Calculated properties

Formula; Symmetry; Functional; Result
Lu3LaS6; No. 11; r²SCAN; "number of 5d electrons per lanthanum atom in filled states 1.7; number of 4f electrons per lanthanum atom in filled states 0.2; DOS-weighted average of E − E_VBM over occupied La 4f states -1.77 eV; number of 5d electrons per lutetium atom in filled states 1.8; number of 4f electrons per lutetium atom in filled states 14; DOS-weighted average of E − E_VBM over occupied Lu 4f states -4.17 eV"
Pt4VCa2Ge3; No. 115; r²SCAN; "number of 4p electrons per germanium atom in filled states 3.2; EF-referenced center of mass of the occupied Ge 4p partial DOS -3.87 eV"
RhNa2K3F9; No. 12; r²SCAN; "number of 3p electrons per potassium atom in filled states 6.0; DOS-weighted average of E − E_VBM over occupied K 3p states -10.79 eV; number of 4d electrons per rhodium atom in filled states 6.6; DOS-weighted average of E − E_VBM over occupied Rh 4d states -3.56 eV; number of 2p electrons per fluorine atom in filled states 5.7; DOS-weighted average of E − E_VBM over occupied F 2p states -2.69 eV"
AlInLa; No. 187; r²SCAN; "number of 5d electrons per lanthanum atom in filled states 2.0; EF-referenced center of mass of the occupied La 5d partial DOS -1.50 eV; number of 4f electrons per lanthanum atom in filled states 0.1; EF-referenced center of mass of the occupied La 4f partial DOS -1.28 eV; number of 5s electrons per indium atom in filled states 1.0; EF-referenced center of mass of the occupied In 5s partial DOS -6.12 eV"
C14H7ClN4O5; No. 2; r2SCAN+rVV10; "number of 2p electrons per nitrogen atom in filled states 2.7; DOS-weighted average of E − E_VBM over occupied N 2p states -5.42 eV; number of 3p electrons per chlorine atom in filled states 5.0; DOS-weighted average of E − E_VBM over occupied Cl 3p states -2.89 eV"
PtMnF6; No. 148; r2SCAN+U; "number of 3d electrons per manganese atom in filled states 5.1; DOS-weighted average of E − E_VBM over occupied Mn 3d states -1.66 eV; number of 5d electrons per platinum atom in filled states 7.4; DOS-weighted average of E − E_VBM over occupied Pt 5d states -3.69 eV; number of 2p electrons per fluorine atom in filled states 5.6; DOS-weighted average of E − E_VBM over occupied F 2p states -4.29 eV"
Bi12Rh4Ba; No. 204; r2SCAN+rVV10; "number of 5p electrons per barium atom in filled states 6.0; EF-referenced center of mass of the occupied Ba 5p partial DOS -14.53 eV; number of 4d electrons per rhodium atom in filled states 8.4; EF-referenced center of mass of the occupied Rh 4d partial DOS -2.78 eV; number of 6s electrons per bismuth atom in filled states 1.8; EF-referenced center of mass of the occupied Bi 6s partial DOS -11.23 eV"
WUC2; No. 62; r²SCAN; "number of 6d electrons per uranium atom in filled states 2.7; number of 5f electrons per uranium atom in filled states 2.8; EF-referenced center of mass of the occupied U 5f partial DOS -1.24 eV; number of 5d electrons per tungsten atom in filled states 4.5; EF-referenced center of mass of the occupied W 5d partial DOS -3.76 eV; number of 2p electrons per carbon atom in filled states 3.0"
La6TeO12; No. 148; r²SCAN; "number of 5p electrons per tellurium atom in filled states 1.3; DOS-weighted average of E − E_VBM over occupied Te 5p states -4.70 eV; number of 2p electrons per oxygen atom in filled states 4.8; DOS-weighted average of E − E_VBM over occupied O 2p states -1.39 eV"
Nb3InO9; No. 4; r²SCAN; "number of 5s electrons per indium atom in filled states 0.5; DOS-weighted average of E − E_VBM over occupied In 5s states -4.66 eV; number of 5p electrons per indium atom in filled states 0.7; DOS-weighted average of E − E_VBM over occupied In 5p states -3.18 eV; number of 4d electrons per niobium atom in filled states 2.5; DOS-weighted average of E − E_VBM over occupied Nb 4d states -3.32 eV"
LaAuIn6; P4/mmm; r²SCAN; "number of 5s electrons per indium atom in filled states 1.1; EF-referenced center of mass of the occupied In 5s partial DOS -6.11 eV; number of 5p electrons per indium atom in filled states 2.1; EF-referenced center of mass of the occupied In 5p partial DOS -3.47 eV"
AuPtSb; No. 12; r²SCAN; "number of 5d electrons per platinum atom in filled states 9.1; EF-referenced center of mass of the occupied Pt 5d partial DOS -3.43 eV; number of 5d electrons per gold atom in filled states 9.7; EF-referenced center of mass of the occupied Au 5d partial DOS -4.31 eV; number of 5s electrons per antimony atom in filled states 1.8; EF-referenced center of mass of the occupied Sb 5s partial DOS -9.53 eV"
NO4SCl; No. 14; r2SCAN+rVV10; "number of 2p electrons per oxygen atom in filled states 4.3; DOS-weighted average of E − E_VBM over occupied O 2p states -3.40 eV"
K2Hg(SeO3)2; R-3m; r²SCAN; "number of 3p electrons per potassium atom in filled states 6.0; DOS-weighted average of E − E_VBM over occupied K 3p states -11.77 eV; number of 5d electrons per mercury atom in filled states 9.9; DOS-weighted average of E − E_VBM over occupied Hg 5d states -4.73 eV; number of 4p electrons per selenium atom in filled states 2.2; DOS-weighted average of E − E_VBM over occupied Se 4p states -4.64 eV"
Ti4MnN5; No. 87; r²SCAN; "number of 3d electrons per manganese atom in filled states 5.3; EF-referenced center of mass of the occupied Mn 3d partial DOS -3.48 eV; number of 3d electrons per titanium atom in filled states 2.4; EF-referenced center of mass of the occupied Ti 3d partial DOS -4.15 eV; number of 2p electrons per nitrogen atom in filled states 4.2; EF-referenced center of mass of the occupied N 2p partial DOS -5.40 eV"
FeCoYO5; No. 14; r2SCAN+U; "number of 4d electrons per yttrium atom in filled states 1.1; DOS-weighted average of E − E_VBM over occupied Y 4d states -3.54 eV; number of 3d electrons per cobalt atom in filled states 6.9; DOS-weighted average of E − E_VBM over occupied Co 3d states -4.06 eV; number of 3d electrons per iron atom in filled states 5.7; DOS-weighted average of E − E_VBM over occupied Fe 3d states -5.88 eV"
RuMnCaAs2; No. 119; r²SCAN; "number of 3d electrons per manganese atom in filled states 5.7; EF-referenced center of mass of the occupied Mn 3d partial DOS -3.02 eV; number of 4d electrons per ruthenium atom in filled states 7.5; EF-referenced center of mass of the occupied Ru 4d partial DOS -2.66 eV; number of 4s electrons per arsenic atom in filled states 1.7; EF-referenced center of mass of the occupied As 4s partial DOS -11.91 eV"
SnAu3Sb2; No. 139; r²SCAN; "number of 5s electrons per antimony atom in filled states 1.8; EF-referenced center of mass of the occupied Sb 5s partial DOS -9.27 eV; number of 5p electrons per antimony atom in filled states 3.4; EF-referenced center of mass of the occupied Sb 5p partial DOS -3.35 eV"
RhCsF6; No. 148; r²SCAN; "number of 5p electrons per cesium atom in filled states 6.0; DOS-weighted average of E − E_VBM over occupied Cs 5p states -5.09 eV; number of 4d electrons per rhodium atom in filled states 6.3; DOS-weighted average of E − E_VBM over occupied Rh 4d states -4.72 eV; number of 2p electrons per fluorine atom in filled states 5.5; DOS-weighted average of E − E_VBM over occupied F 2p states -3.29 eV"
Rh2Mg3Sc3; No. 189; r²SCAN; "number of 3d electrons per scandium atom in filled states 1.9; EF-referenced center of mass of the occupied Sc 3d partial DOS -1.80 eV; number of 4d electrons per rhodium atom in filled states 8.5; EF-referenced center of mass of the occupied Rh 4d partial DOS -2.54 eV"
GdY2Rh2PdTl3; Amm2; r²SCAN; "number of 6p electrons per thallium atom in filled states 2.1; EF-referenced center of mass of the occupied Tl 6p partial DOS -2.42 eV"
Ag3Pd12Fe; No. 123; r²SCAN; "number of 3d electrons per iron atom in filled states 6.3; EF-referenced center of mass of the occupied Fe 3d partial DOS -4.08 eV; number of 4d electrons per palladium atom in filled states 9.3; EF-referenced center of mass of the occupied Pd 4d partial DOS -2.45 eV; number of 4d electrons per silver atom in filled states 9.8; EF-referenced center of mass of the occupied Ag 4d partial DOS -4.30 eV"
SrAs2O4; No. 12; r2SCAN+rVV10; "number of 4s electrons per arsenic atom in filled states 1.4; DOS-weighted average of E − E_VBM over occupied As 4s states -6.99 eV; number of 4p electrons per arsenic atom in filled states 1.7; DOS-weighted average of E − E_VBM over occupied As 4p states -3.51 eV; number of 2p electrons per oxygen atom in filled states 5.0; DOS-weighted average of E − E_VBM over occupied O 2p states -2.77 eV"
NbYSr2O6; No. 225; r²SCAN; "number of 4d electrons per yttrium atom in filled states 1.3; DOS-weighted average of E − E_VBM over occupied Y 4d states -2.52 eV; number of 4d electrons per niobium atom in filled states 2.5; DOS-weighted average of E − E_VBM over occupied Nb 4d states -3.51 eV; number of 2p electrons per oxygen atom in filled states 5.0; DOS-weighted average of E − E_VBM over occupied O 2p states -1.81 eV"